rhombohedral In2S2Se (R-3m, no. 166) was studied in HSE03, where its computed band gap equals 1.03 eV.

a tetragonal ZnPdPtSc(1 0 0) slab (I-4m2, no. 119) (slab thickness = 6.1 Å) was studied in r²SCAN, where its computed band gap equals 0.00 eV.

Within HSE, trigonal Th3BiCe8O24 (P-3m1, no. 164) is found to have a computed band gap of 0.78 eV.

a hexagonal ZrHf3Mg3(0001) slab (P6_3/m, no. 176) (slab thickness = 4.9 Å) was studied in HSE, where its computed band gap equals 0.00 eV.